Calculated properties

[MACE-MPA-0 (machine-learned potential)] RhGa₂ (P4/mmm): cell volume V (Z = 1) = 51.61 Å³
[r²SCAN+rVV10] ScSb₃O₆ (P2₁): cell volume V (Z = 2) = 331.2 Å³